crystal	space group	system	method	remark	formation energy with Fermi level in mid gap [eV]
Ba6SnNb4O18	R-3m	Sn antisite on the Ba site, site 6c at 0 0 0.09, in the growth that favours it most	r²SCAN with HSE06 band edges	further charges may be stable	0.27
CaIr2P2	P3_221	Se incorporated on the P sublattice, in the growth that favours it most	r²SCAN with HSE06 band edges	further charges may be stable	2.71
ordered BeSn0.5Si0.5As2	I-4	Be antisite on the Si site, in the growth that favours it most	r²SCAN with HSE06 band edges	further charges may be stable	0.23
stannite-type Cu2HgGeS4	-	Hg vacancy, in the growth that favours it most	r²SCAN with HSE06 band edges	further charges may be stable	1.12
TeSe2	R-3m	Dy incorporated on the Te sublattice, in the growth that favours it most	r²SCAN+rVV10 with HSE06 band edges	-	0.59
Ca5Ga2Sb6	Pbam	Se on Sb's site, site 4h at 0.16 0.09 0.5, in the growth that favours it most	r²SCAN+rVV10 with HSE06 band edges	further charges may be stable	1.12
cubic BaSnO3	Pm-3m	Sb on Sn's site, in the growth that favours it most	r²SCAN with HSE06 band edges	further charges may be stable; Its formation energy is below zero at every Fermi level, so either the crystal takes up this defect in bulk, or a competing phase that would limit it isn't listed	-1.69
zircon-type ScAsO4	I41/amd	interstitial Sc, in the growth that favours it most	r²SCAN with HSE06 band edges	-	4.34